Calculated properties

SrZnGa₃ (I4mm) / r2SCAN / energy above the convex hull: 4 meV per atom / atomization energy per atom: 2.81 eV/atom / DOS(EF): 0.30 per eV per atom / bare Sommerfeld coefficient: 3.50 mJ/(mol K²) / density: 5.89 g/cm^3
Pu3Ir4P4 (Immm) / r2SCAN / energy above the convex hull: 0.0 meV per atom / atomization energy per atom: 5.82 eV/atom / DOS(EF): 0.54 per eV per atom / bare Sommerfeld coefficient: 14.0 mJ/(mol K²) / density: 13.97 g/cm^3 / formation energy E_f calculated with spin–orbit coupling (SOC): -1.097 eV/atom
Rh₄GaAs (Pmc2₁) / r2SCAN / energy above the convex hull: 60 meV per atom / atomization energy per atom: 5.02 eV/atom / DOS(EF): 0.80 per eV per atom / bare Sommerfeld coefficient: 11.34 mJ/(mol K²) / density: 11.02 g/cm^3
CaIn₂ (P6₃/mmc) / r2SCAN / energy above the convex hull: 0.0 meV per atom / atomization energy per atom: 2.89 eV/atom / DOS(EF): 0.12 per eV per atom / bare Sommerfeld coefficient: 0.87 mJ/(mol K²) / density: 5.52 g/cm^3
CuAg₅ (Cm) / r2SCAN / energy above the convex hull: 66 meV per atom / atomization energy per atom: 2.97 eV/atom / DOS(EF): 0.26 per eV per atom / bare Sommerfeld coefficient: 3.66 mJ/(mol K²) / density: 10.16 g/cm^3
type-II clathrate NaSi₁₇ / r2SCAN / energy above the convex hull: 63 meV per atom / atomization energy per atom: 4.41 eV/atom / DOS(EF): 0.13 per eV per atom / bare Sommerfeld coefficient: 5.8 mJ/(mol K²) / density: 2.11 g/cm^3
Nb₄Ge₂C (Pbam) / r2SCAN / energy above the convex hull: 106 meV per atom / atomization energy per atom: 6.39 eV/atom / DOS(EF): 0.44 per eV per atom / bare Sommerfeld coefficient: 7.35 mJ/(mol K²) / density: 7.87 g/cm^3
NdMgNi₄H₇ (F-43m) / r2SCAN / energy above the convex hull: 100 meV per atom / DOS(EF): 0.35 per eV per atom / bare Sommerfeld coefficient: 10.8 mJ/(mol K²) / density: 6.13 g/cm^3 / total moment (4f moments not included): 0.00 μB per formula unit
Ti₃Au₂In₃ (P-62m) / r2SCAN / energy above the convex hull: 20 meV per atom / atomization energy per atom: 3.86 eV/atom / DOS(EF): 0.59 per eV per atom / bare Sommerfeld coefficient: 11.12 mJ/(mol K²) / density: 9.65 g/cm^3 / formation energy E_f calculated with spin–orbit coupling (SOC): -0.370 eV/atom
ZrZn₁₁ (I4₁/amd) / r2SCAN / energy above the convex hull: 45 meV per atom / atomization energy per atom: 1.94 eV/atom / DOS(EF): 0.23 per eV per atom / bare Sommerfeld coefficient: 6.6 mJ/(mol K²) / density: 7.64 g/cm^3
Ca₂LaIr (Cmcm) / r²SCAN+rVV10 / energy above the convex hull: 7 meV per atom / atomization energy per atom: 4.46 eV/atom / DOS(EF): 0.46 per eV per atom / bare Sommerfeld coefficient: 4.32 mJ/(mol K²) / density: 5.50 g/cm^3 / formation energy E_f calculated with spin–orbit coupling (SOC): -0.374 eV/atom
PtAu₅ (Cmmm) / r2SCAN / energy above the convex hull: 30 meV per atom / atomization energy per atom: 3.77 eV/atom / DOS(EF): 0.30 per eV per atom / bare Sommerfeld coefficient: 4.32 mJ/(mol K²) / density: 18.92 g/cm^3 / formation energy E_f calculated with spin–orbit coupling (SOC): 0.030 eV/atom
K₂Cu₃CdF₁₂ (R-3m) / r2SCAN / energy above the convex hull: 12 meV per atom / atomization energy per atom: 3.58 eV/atom / DOS(EF): 0.22 per eV per atom / bare Sommerfeld coefficient: 9.2 mJ/(mol K²) / density: 3.89 g/cm^3
Ni2GaTe3 (P-3m1) / r²SCAN+rVV10 / energy above the convex hull: 95 meV per atom / atomization energy per atom: 3.60 eV/atom / DOS(EF): 0.34 per eV per atom / bare Sommerfeld coefficient: 4.80 mJ/(mol K²) / density: 7.32 g/cm^3 / formation energy E_f calculated with spin–orbit coupling (SOC): -0.205 eV/atom
FeN₂Se₂ (C2/m) / r²SCAN+rVV10 / energy above the convex hull: 75 meV per atom / atomization energy per atom: 4.13 eV/atom / DOS(EF): 0.16 per eV per atom / bare Sommerfeld coefficient: 1.85 mJ/(mol K²) / density: 4.05 g/cm^3
CuAgSb (F-43m) / r2SCAN / energy above the convex hull: 39 meV per atom / atomization energy per atom: 3.06 eV/atom / DOS(EF): 0.33 per eV per atom / bare Sommerfeld coefficient: 2.31 mJ/(mol K²) / density: 8.34 g/cm^3 / formation energy E_f calculated with spin–orbit coupling (SOC): 0.041 eV/atom
ScHf3Ga12 (P4mm) / r2SCAN / energy above the convex hull: 4 meV per atom / atomization energy per atom: 4.01 eV/atom / DOS(EF): 0.21 per eV per atom / bare Sommerfeld coefficient: 7.8 mJ/(mol K²) / density: 8.77 g/cm^3 / formation energy E_f calculated with spin–orbit coupling (SOC): -0.433 eV/atom
Y₂Pt₄AgAl₃ (P-4m2) / r2SCAN / energy above the convex hull: 93 meV per atom / atomization energy per atom: 5.50 eV/atom / DOS(EF): 0.45 per eV per atom / bare Sommerfeld coefficient: 10.7 mJ/(mol K²) / density: 10.27 g/cm^3 / formation energy E_f calculated with spin–orbit coupling (SOC): -1.019 eV/atom
BaLaNiO₄ (I4mm) / r²SCAN+U / energy above the convex hull: 25 meV per atom / DOS(EF): 0.12 per eV per atom / bare Sommerfeld coefficient: 2.03 mJ/(mol K²) / density: 6.81 g/cm^3
Nb₃Se₄ (P6₃/m) / r2SCAN / energy above the convex hull: 0.0 meV per atom / atomization energy per atom: 5.23 eV/atom / DOS(EF): 0.46 per eV per atom / bare Sommerfeld coefficient: 7.56 mJ/(mol K²) / density: 6.41 g/cm^3; vs expt.: Sommerfeld coefficient = 21.42 mJ/(mol K²)
Cs₃Co₂Br₈ (R-3m) / r²SCAN+U+rVV10 / energy above the convex hull: 66 meV per atom / DOS(EF): 0.62 per eV per atom / bare Sommerfeld coefficient: 19.0 mJ/(mol K²) / density: 4.12 g/cm^3
BaPtAuSb₂ (P2₁/m) / r²SCAN+rVV10 / energy above the convex hull: 4 meV per atom / atomization energy per atom: 4.38 eV/atom / DOS(EF): 0.31 per eV per atom / bare Sommerfeld coefficient: 3.65 mJ/(mol K²) / density: 10.29 g/cm^3 / formation energy E_f calculated with spin–orbit coupling (SOC): -0.821 eV/atom
Y₃Co₂Ni (P4/mmm) / r2SCAN / energy above the convex hull: 25 meV per atom / atomization energy per atom: 4.59 eV/atom / DOS(EF): 0.42 per eV per atom / bare Sommerfeld coefficient: 5.94 mJ/(mol K²) / density: 6.35 g/cm^3
Pd8Ga2Se (C2/m) / r2SCAN / energy above the convex hull: 24 meV per atom / atomization energy per atom: 4.15 eV/atom / DOS(EF): 0.39 per eV per atom / bare Sommerfeld coefficient: 10.1 mJ/(mol K²) / density: 10.53 g/cm^3